## RuZnLiNa3O6 (C2, No. 5)
r2SCAN results
magnetic moment: 0.00 μB/atom

## Sc5Mg4Zn2 (Pbam)
r2SCAN results
magnetic moment: 0.08 μB/atom